First-principles data

When intermetallic FePt₆Cu (Fm3̄m, cubic) is calculated with r²SCAN, the ΔE_hull is 16 meV atom⁻¹, the energy of cohesion is 5.54 eV/atom, the total density of states (TDOS) at E_F is 0.83 per eV per atom, the unenhanced Sommerfeld coefficient γ is 15.60 mJ/(mol K²), the ρ is 18.41 g cm⁻³ and the formation energy E_f calculated with spin–orbit coupling (SOC) is -0.192 eV/atom.
When the yttrium ruthenium fluoride Y₂RuF₂ (I4/mmm, tetragonal) is calculated with r²SCAN, the ΔE_hull is 70 meV atom⁻¹, the energy of cohesion is 5.73 eV/atom, the total density of states (TDOS) at E_F is 0.21 per eV per atom, the unenhanced Sommerfeld coefficient γ is 2.45 mJ/(mol K²) and the ρ is 6.48 g cm⁻³.
We ran r2SCAN+rVV10 on the cesium yttrium protactinium sulfide Cs₄Y₃PaS₈ (R3̄m, rhombohedral) and found that its ΔE_hull is 19 meV atom⁻¹, its energy of cohesion is 5.03 eV/atom, its total density of states (TDOS) at E_F is 0.45 per eV per atom, its unenhanced Sommerfeld coefficient γ is 17.0 mJ/(mol K²), its ρ is 4.64 g cm⁻³ and its formation energy E_f calculated with spin–orbit coupling (SOC) is -2.054 eV/atom.
When Lu4AsS3 (I4/mmm) is calculated with r²SCAN, the ΔE_hull is 1 meV atom⁻¹, the energy of cohesion is 5.63 eV/atom, the total density of states (TDOS) at E_F is 0.36 per eV per atom, the unenhanced Sommerfeld coefficient γ is 6.72 mJ/(mol K²) and the ρ is 8.95 g cm⁻³.
We ran r²SCAN on intermetallic MgTaRh₂ (P4/mmm, tetragonal) and found that its ΔE_hull is 32 meV atom⁻¹, its energy of cohesion is 5.73 eV/atom, its total density of states (TDOS) at E_F is 0.70 per eV per atom, its unenhanced Sommerfeld coefficient γ is 6.56 mJ/(mol K²), its ρ is 10.92 g cm⁻³ and its formation energy E_f calculated with spin–orbit coupling (SOC) is -0.601 eV/atom.
We ran r²SCAN on In3AsS2 (Immm) and found that its ΔE_hull is 109 meV atom⁻¹, its energy of cohesion is 3.15 eV/atom, its total density of states (TDOS) at E_F is 0.25 per eV per atom, its unenhanced Sommerfeld coefficient γ is 3.60 mJ/(mol K²) and its ρ is 5.96 g cm⁻³.
When the strontium copper iron oxide Sr₂CuFeO₆ (Fm3̄m, cubic) is calculated with r2SCAN+U, the ΔE_hull is 93 meV atom⁻¹, the total density of states (TDOS) at E_F is 0.40 per eV per atom, the unenhanced Sommerfeld coefficient γ is 9.5 mJ/(mol K²) and the ρ is 5.74 g cm⁻³.
We ran r²SCAN on V2Co12P7 (P-6) and found that its ΔE_hull is 19 meV atom⁻¹, its energy of cohesion is 4.82 eV/atom, its total density of states (TDOS) at E_F is 0.23 per eV per atom, its unenhanced Sommerfeld coefficient γ is 11.6 mJ/(mol K²) and its ρ is 7.34 g cm⁻³.
We ran PET-OMAD-S (machine-learned potential) on the magnesium silver aluminum telluride Mg₂AgAlTe₄ (I4̄2m, tetragonal) and found that its wavenumber of the lowest-lying optical phonon at the Brillouin zone centre (negative if imaginary) is 40.59 cm^-1, its orientation-averaged linear thermal expansion coefficient α_L(300 K) is 5.782 ppm/°C, its Grüneisen constant γ at 300 K is 0.560, its constant-pressure heat capacity at 300 K is 188.80 J/(mol K) and its third-law entropy at 298.15 K is 321.52 J/(mol K).
We ran r2SCAN+rVV10 on Sr5Bi3F (I4/mcm) and found that its constant-volume heat capacity (Cv, 50 K) is 124.2 J/(mol K), its constant-volume heat capacity (Cv, 100 K) is 182.7 J/(mol K), its constant-volume heat capacity (Cv, 200 K) is 211.5 J/(mol K), its constant-volume heat capacity (Cv, 298 K) is 218.7 J/(mol K), its constant-volume heat capacity (Cv, 600 K) is 223.2 J/(mol K) and its constant-volume heat capacity (Cv, 1000 K) is 224.1 J/(mol K).
We ran r2SCAN+rVV10 on the potassium chromium plutonium sulfide K₃CrPu₃S₈ (R3̄m, rhombohedral) and found that its ΔE_hull is 38 meV atom⁻¹, its energy of cohesion is 4.55 eV/atom, its total density of states (TDOS) at E_F is 0.51 per eV per atom, its unenhanced Sommerfeld coefficient γ is 18.0 mJ/(mol K²), its ρ is 4.81 g cm⁻³ and its formation energy E_f calculated with spin–orbit coupling (SOC) is -1.732 eV/atom.
When intermetallic NiBi₂ (C2/m, monoclinic) is calculated with r2SCAN+rVV10, the constant-volume heat capacity (Cv, 50 K) is 42.3 J/(mol K), the constant-volume heat capacity (Cv, 100 K) is 62.1 J/(mol K), the constant-volume heat capacity (Cv, 200 K) is 71.1 J/(mol K), the constant-volume heat capacity (Cv, 298 K) is 73.2 J/(mol K), the constant-volume heat capacity (Cv, 600 K) is 74.4 J/(mol K) and the constant-volume heat capacity (Cv, 1000 K) is 74.7 J/(mol K).
We ran r²SCAN on intermetallic Pd₆AgAu (P4/mmm, tetragonal) and found that its ΔE_hull is 9 meV atom⁻¹, its energy of cohesion is 3.90 eV/atom, its total density of states (TDOS) at E_F is 1.00 per eV per atom, its unenhanced Sommerfeld coefficient γ is 18.80 mJ/(mol K²), its ρ is 12.63 g cm⁻³ and its formation energy E_f calculated with spin–orbit coupling (SOC) is -0.047 eV/atom.
We ran r2SCAN+U+rVV10, harmonic on LiCuO2 (C2/m) and found that its lattice vibrational entropy at 298 K from r²SCAN+U harmonic phonons is 68.0 J/(mol K), its r2SCAN+U frequency of the lowest cell-doubling zone-boundary phonon (imaginary modes listed as negative) is 78 cm^-1, its first phononic bandgap edge ratio f_upper/f_lower from r2SCAN+U (1 when there is no gap) is 1.02, its ω_max(Γ) (r2SCAN+U, no LO-TO splitting) is 670 cm^-1, its r2SCAN+U most negative phonon frequency (0 if no imaginary modes) is 0 cm^-1 and its r2SCAN+U frequency of the lowest zone-center optical mode (imaginary reported as negative) is 163 cm^-1.
We ran r2SCAN+rVV10 on intermetallic LaY₄Bi₅ (Immm, orthorhombic) and found that its ΔE_hull is 12 meV atom⁻¹, its energy of cohesion is 4.60 eV/atom, its total density of states (TDOS) at E_F is 0.11 per eV per atom, its unenhanced Sommerfeld coefficient γ is 2.6 mJ/(mol K²), its ρ is 7.94 g cm⁻³ and its formation energy E_f calculated with spin–orbit coupling (SOC) is -1.145 eV/atom.
We ran r²SCAN on NiBi and found that its volume change on formation from the elements is -18.8 %, its formation enthalpy ΔH_f is 4.54 kJ/mol, its decomposition energy (compound minus competing phases) is 4.6 kJ/mol, its E-modulus is 111 GPa, its volume modulus of elasticity is 102 GPa and its modulus of elasticity in shear is 42 GPa.